DFT results

Compound & Space group & Functional & Result \\
\hline
MnCoFe6 intermetallic & Pmm2, #25 & MEAM (force field) & volume of the conventional unit cell (Z = 1) 94.04 Å³; volume per atom 11.75 Å³ \\
cobalt phosphosulfide & Pca21, #29 & PBEsol & volume of the conventional unit cell 152.4 Å³; number of atoms in the cell 12 \\